Calculated properties

PBE gives LaMnO4 (space group I41/a) a unit-cell volume of 324.7 Å³ and a number of formula units Z of 4.

LDA gives LiY3S3Se2 (space group P-62m) a conventional cell volume of 294.4 Å³ and a number of atoms in the cell of 9.

r²SCAN predicts that Ti2Si (space group I4/mcm) has a cell volume (12 atoms) of 185.0 Å³ and a volume per atom of 15.42 Å³.

PBEsol gives SnPd5Mg (space group P4/mmm) a volume of the unit cell of 115.9 Å³ and a number of formula units Z of 1.